First-principles data

We ran r²SCAN on Be5 F20 Hg2 Mg3 (Fddd) and found that its density is 4.63 g/cc, its energy above the convex hull of competing phases is 40 meV per atom and its cohesive energy Ec is 4.61 eV per atom. When CsBe2PH2 (Cmcm) is calculated with r²SCAN, the enthalpy of formation is -0.4 eV per atom. We ran r²SCAN on the point defect H(i)^{0} in La6 O12 U1 (R-3) (38-atom supercell, referenced to the pure elements) and found that its defect formation energy is 0.0 eV. We ran HSE06+SOC on holes in Zn2GeSiAs4 (I-42m) and found that its Seebeck coefficient α for a doping density of 1e+18/cm³ at room temperature is 362 μV K⁻¹, its Seebeck coefficient α for a doping density of 1e+19/cm³ at room temperature is 207 μV K⁻¹, its Seebeck coefficient α for a doping density of 1e+20/cm³ at room temperature is 103 μV K⁻¹ and its Seebeck coefficient α for a doping density of 1e+21/cm³ at room temperature is 36 μV K⁻¹. When a chemically disordered alloy of Sc5Ge1.5Si1.5 (P63/mcm) is calculated with r²SCAN, the atomic volume is 20 A^3/atom. We ran r2SCAN+rVV10 on Br4 Cl2 Cs2 Se1 (I4/mmm) and found that its avg. Bader charge (Cs) is 0.86 e, its avg. Bader charge (Se) is 1.00 e, its avg. Bader charge (Br) is -0.42 e and its avg. Bader charge (Cl) is -0.52 e. We ran r²SCAN on La5AuAl19 (I4mm) and found that its calculated energy gap is 0.0 eV. We ran r²SCAN on Mg1 Rh1 Te1 (F-43m) and found that its avg. Bader charge (Mg) is 1.62 e, its avg. Bader charge (Rh) is -1.16 e and its avg. Bader charge (Te) is -0.46 e. We ran r²SCAN on ScGaMoO6 (P42nm) (remark: signs depend on the cell's orientation) and found that its Pockels tensor component r33 is 8.98 pm/V, its Pockels tensor component r13 is 1.78 pm/V and its Pockels tensor component r51 is -0.01 pm/V. When Ba2NiRhIn4 (Amm2) is calculated with r²SCAN, the main component Vzz of the EFG tensor at Ni is 2.77 ×10²¹ V/m², the (Vxx − Vyy)/Vzz at the Ni site is 0.61, the abs(CQ) for Ni is 10.9 MHz, the highest Ni NQR frequency is 5.76 MHz, the main component Vzz of the EFG tensor at Rh is 7.19 ×10²¹ V/m² and the (Vxx − Vyy)/Vzz at the Rh site is 0.10. When Mn1 S2 Sn1 (R-3m) is calculated with r²SCAN, the enthalpy of formation is -0.6 eV per atom. We ran HSE06+BSE on CH4N2Se (Pmc21) and found that its binding energy of the first direct exciton is 1.250 eV, its lowest bright exciton energy is 3.243 eV and its refractive index n at 589 nm with electron-hole interaction is 2.021. When K1 Li1 Pu1 Se3 (Cmcm) is calculated with r2SCAN+rVV10, the atomic volume is 27 A^3/atom. When electrons in the conduction band of Cu3 P1 S2 Se2 (Pmn21) is calculated with HSE06+SOC, the max. power factor/τ (T = 300 K) is 17 ×10¹⁰ W/(m K² s), the max. power factor/τ (T = 600 K) is 36 ×10¹⁰ W/(m K² s) and the max. power factor/τ (T = 900 K) is 48 ×10¹⁰ W/(m K² s). We ran r2SCAN+rVV10 with HSE06 band edges on the point defect As(Se) in 2H-WSe2 (optimal growth conditions for forming the defect) and found that its defect formation energy ΔHD,q (q = 0, EF = EV) is 0.91 eV and its defect formation energy ΔHD,q (q = -1, EF = EV) is 1.00 eV. We ran r2SCAN-L on Co6HfZrTiSi6 (Fmm2) (remark: doubtful: it includes the strain energy of another functional's geometry) and found that its enthalpy of formation is -0.6 eV per atom.